Compound, Space group, Theory, Result, experiment
Pd5Al2Ge, Pbam, r2SCAN, energy above the convex hull 42 meV atom⁻¹; E_coh per atom 4.64 eV/atom; density of states at the Fermi level 0.37 per eV per atom; bare linear specific-heat coefficient γ_b 6.96 mJ/(mol K²); volumetric mass density 9.39 g/cm3, -
Sc2NiSi3, Fmmm, r2SCAN, energy above the convex hull 31 meV atom⁻¹; E_coh per atom 5.22 eV/atom; density of states at the Fermi level 0.46 per eV per atom; bare linear specific-heat coefficient γ_b 6.42 mJ/(mol K²); volumetric mass density 3.97 g/cm3, -
CaRh2Al8, Pbam, r2SCAN, energy above the convex hull 4 meV atom⁻¹; E_coh per atom 4.43 eV/atom; density of states at the Fermi level 0.14 per eV per atom; bare linear specific-heat coefficient γ_b 3.7 mJ/(mol K²); volumetric mass density 4.06 g/cm3, -
Ba4CaB3N6, Im-3m, r2SCAN, energy above the convex hull 49 meV atom⁻¹; E_coh per atom 5.27 eV/atom; density of states at the Fermi level 0.71 per eV per atom; bare linear specific-heat coefficient γ_b 23.5 mJ/(mol K²); volumetric mass density 4.76 g/cm3, -
Ta2PtGa3, P63/mmc, r2SCAN, energy above the convex hull 55 meV atom⁻¹; E_coh per atom 5.47 eV/atom; density of states at the Fermi level 0.30 per eV per atom; bare linear specific-heat coefficient γ_b 4.20 mJ/(mol K²); volumetric mass density 13.82 g/cm3; formation energy with SOC -0.441 eV/atom, -
Sc5Ge2Bi2, Cmce, r2SCAN, energy above the convex hull 0.0 meV atom⁻¹; E_coh per atom 4.51 eV/atom; density of states at the Fermi level 0.67 per eV per atom; bare linear specific-heat coefficient γ_b 14.31 mJ/(mol K²); volumetric mass density 6.38 g/cm3; formation energy with SOC -0.885 eV/atom, -
Zr2PdSb3, P-4m2, r2SCAN, energy above the convex hull 87 meV atom⁻¹; E_coh per atom 4.52 eV/atom; density of states at the Fermi level 0.45 per eV per atom; bare linear specific-heat coefficient γ_b 6.36 mJ/(mol K²); volumetric mass density 8.04 g/cm3; formation energy with SOC -0.667 eV/atom, -
IrPd3Ge4, Pm, r2SCAN, energy above the convex hull 0.0 meV atom⁻¹; E_coh per atom 4.78 eV/atom; density of states at the Fermi level 0.24 per eV per atom; bare linear specific-heat coefficient γ_b 4.48 mJ/(mol K²); volumetric mass density 10.44 g/cm3; formation energy with SOC -0.408 eV/atom, -
La2RhIr3Si4, P-4m2, r2SCAN, energy above the convex hull 0.0 meV atom⁻¹; E_coh per atom 6.46 eV/atom; density of states at the Fermi level 0.38 per eV per atom; bare linear specific-heat coefficient γ_b 8.9 mJ/(mol K²); volumetric mass density 10.06 g/cm3; formation energy with SOC -1.119 eV/atom, -
Hf3NiPd3As4, Pm, r2SCAN, energy above the convex hull 13 meV atom⁻¹; E_coh per atom 5.14 eV/atom; density of states at the Fermi level 0.10 per eV per atom; bare linear specific-heat coefficient γ_b 2.6 mJ/(mol K²); volumetric mass density 10.53 g/cm3; formation energy with SOC -0.821 eV/atom, -
ordered SnAs0.75P0.25, P4/mmm, r2SCAN, energy above the convex hull 37 meV atom⁻¹; E_coh per atom 3.16 eV/atom; density of states at the Fermi level 0.34 per eV per atom; bare linear specific-heat coefficient γ_b 1.58 mJ/(mol K²); volumetric mass density 6.53 g/cm3; formation energy with SOC -0.028 eV/atom, -
Ca3Al2Sn3, Pnma, r2SCAN, energy above the convex hull 0.0 meV atom⁻¹; E_coh per atom 3.47 eV/atom; density of states at the Fermi level 0.06 per eV per atom; bare linear specific-heat coefficient γ_b 1.04 mJ/(mol K²); volumetric mass density 4.09 g/cm3; formation energy with SOC -0.567 eV/atom, -
InSn2Sb, I-42d, r2SCAN+rVV10, energy above the convex hull 114 meV atom⁻¹; E_coh per atom 3.08 eV/atom; density of states at the Fermi level 0.015 per eV per atom; bare linear specific-heat coefficient γ_b 0.12 mJ/(mol K²); volumetric mass density 5.59 g/cm3; formation energy with SOC 0.012 eV/atom, -
MoNi2Pt, Pnma, r2SCAN, energy above the convex hull 0.0 meV atom⁻¹; E_coh per atom 5.35 eV/atom; density of states at the Fermi level 0.76 per eV per atom; bare linear specific-heat coefficient γ_b 7.16 mJ/(mol K²); volumetric mass density 13.22 g/cm3; formation energy with SOC -0.191 eV/atom, -
V4Mn3Rh, P4/mmm, r2SCAN, energy above the convex hull 57 meV atom⁻¹; E_coh per atom 4.46 eV/atom; density of states at the Fermi level 0.85 per eV per atom; bare linear specific-heat coefficient γ_b 16.00 mJ/(mol K²); volumetric mass density 7.21 g/cm3, -
RaCuAs, P63/mmc, r2SCAN+rVV10, energy above the convex hull 0.0 meV atom⁻¹; E_coh per atom 3.74 eV/atom; density of states at the Fermi level 0.07 per eV per atom; bare linear specific-heat coefficient γ_b 0.45 mJ/(mol K²); volumetric mass density 7.68 g/cm3; formation energy with SOC -0.787 eV/atom, -
SrPd3Sn2, P6/mmm, r2SCAN, energy above the convex hull 41 meV atom⁻¹; E_coh per atom 4.10 eV/atom; density of states at the Fermi level 0.49 per eV per atom; bare linear specific-heat coefficient γ_b 6.96 mJ/(mol K²); volumetric mass density 8.27 g/cm3; formation energy with SOC -0.662 eV/atom, -
CrMnFe2, F-43m, r2SCAN, energy above the convex hull 77 meV atom⁻¹; E_coh per atom 3.93 eV/atom; density of states at the Fermi level 0.38 per eV per atom; bare linear specific-heat coefficient γ_b 3.52 mJ/(mol K²); volumetric mass density 7.33 g/cm3, -
ScHf4In, Cmmm, r2SCAN, energy above the convex hull 35 meV atom⁻¹; E_coh per atom 5.46 eV/atom; density of states at the Fermi level 0.83 per eV per atom; bare linear specific-heat coefficient γ_b 11.76 mJ/(mol K²); volumetric mass density 10.76 g/cm3; formation energy with SOC -0.151 eV/atom, -
TaV3W4, Pmmm, r2SCAN, energy above the convex hull 68 meV atom⁻¹; E_coh per atom 6.78 eV/atom; density of states at the Fermi level 0.78 per eV per atom; bare linear specific-heat coefficient γ_b 14.72 mJ/(mol K²); volumetric mass density 14.74 g/cm3; formation energy with SOC -0.044 eV/atom, -
MnFe2SnC, C2/m, r2SCAN, energy above the convex hull 90 meV atom⁻¹; E_coh per atom 4.63 eV/atom; density of states at the Fermi level 0.29 per eV per atom; bare linear specific-heat coefficient γ_b 3.45 mJ/(mol K²); volumetric mass density 7.82 g/cm3; formation energy with SOC 0.060 eV/atom, -
B2 InTe, -, r2SCAN+rVV10, energy above the convex hull 322 meV atom⁻¹; E_coh per atom 2.69 eV/atom; density of states at the Fermi level 0.58 per eV per atom; bare linear specific-heat coefficient γ_b 2.74 mJ/(mol K²); volumetric mass density 7.17 g/cm3; formation energy with SOC -0.119 eV/atom, "InTe (I4/mcm): formation enthalpy = -17.2 kcal/mol (298 K); InTe (tetragonal, I4/mcm): density = 6.29 g/cm³"
YMg2Ag, Cmcm, r2SCAN, energy above the convex hull 6 meV atom⁻¹; E_coh per atom 2.82 eV/atom; density of states at the Fermi level 0.59 per eV per atom; bare linear specific-heat coefficient γ_b 5.56 mJ/(mol K²); volumetric mass density 4.37 g/cm3, -
Au2HfIn, Fm-3m, r2SCAN, energy above the convex hull 66 meV atom⁻¹; E_coh per atom 4.34 eV/atom; density of states at the Fermi level 0.27 per eV per atom; bare linear specific-heat coefficient γ_b 2.56 mJ/(mol K²); volumetric mass density 14.93 g/cm3; formation energy with SOC -0.457 eV/atom, -
ordered CaRh2Sb0.5As1.5, P-4m2, r2SCAN, energy above the convex hull 84 meV atom⁻¹; E_coh per atom 4.49 eV/atom; density of states at the Fermi level 0.49 per eV per atom; bare linear specific-heat coefficient γ_b 5.80 mJ/(mol K²); volumetric mass density 7.47 g/cm3; formation energy with SOC -0.779 eV/atom, -
AuSn2Bi, R3m, r2SCAN+rVV10, energy above the convex hull 103 meV atom⁻¹; E_coh per atom 3.30 eV/atom; density of states at the Fermi level 0.56 per eV per atom; bare linear specific-heat coefficient γ_b 5.28 mJ/(mol K²); volumetric mass density 9.93 g/cm3; formation energy with SOC 0.007 eV/atom, -
PuRh3, Pm-3m, r2SCAN, energy above the convex hull 0.0 meV atom⁻¹; E_coh per atom 5.41 eV/atom; density of states at the Fermi level 0.83 per eV per atom; bare linear specific-heat coefficient γ_b 7.80 mJ/(mol K²); volumetric mass density 14.15 g/cm3; formation energy with SOC -0.579 eV/atom, "formation enthalpy = -198 kJ/mol (298 K, Knudsen effusion mass spectrometry)"
Ba5Al2Si7, C2/m, r2SCAN, energy above the convex hull 0.0 meV atom⁻¹; E_coh per atom 4.05 eV/atom; density of states at the Fermi level 0.35 per eV per atom; bare linear specific-heat coefficient γ_b 11.5 mJ/(mol K²); volumetric mass density 3.95 g/cm3, -
SrCoGe3, I4mm, r2SCAN, energy above the convex hull 36 meV atom⁻¹; E_coh per atom 3.98 eV/atom; density of states at the Fermi level 0.38 per eV per atom; bare linear specific-heat coefficient γ_b 4.50 mJ/(mol K²); volumetric mass density 6.45 g/cm3, -
Hf2ZrFeCu2Al3, Amm2, r2SCAN, energy above the convex hull 60 meV atom⁻¹; E_coh per atom 5.02 eV/atom; density of states at the Fermi level 0.69 per eV per atom; bare linear specific-heat coefficient γ_b 14.76 mJ/(mol K²); volumetric mass density 8.14 g/cm3; formation energy with SOC -0.394 eV/atom, -
BaSc2Sb2O, P4/mmm, r2SCAN+rVV10, energy above the convex hull 20 meV atom⁻¹; E_coh per atom 5.12 eV/atom; density of states at the Fermi level 0.15 per eV per atom; bare linear specific-heat coefficient γ_b 2.10 mJ/(mol K²); volumetric mass density 5.44 g/cm3; formation energy with SOC -1.938 eV/atom, -
Cu2Zn7, P-31m, r2SCAN, energy above the convex hull 59 meV atom⁻¹; E_coh per atom 2.03 eV/atom; density of states at the Fermi level 0.24 per eV per atom; bare linear specific-heat coefficient γ_b 5.04 mJ/(mol K²); volumetric mass density 8.13 g/cm3, -